tetragonal MnNiPd2 [P4/mmm]; DFT-r2SCAN; unscreened plasma energy of free electrons 6.14 eV; sunlight absorbed by an opaque piece 37 %; daylight through a 10 nm film 19 %; width of hyperbolic range 0.00 eV; mean interband ε2 from 800 to 2500 nm 27
trigonal ordered WTiS3.5Se0.5 [P3m1], (0001) plane strained biaxially by +1.5%; r²SCAN+D3(BJ); strain normal to the (0001) plane -0.505 %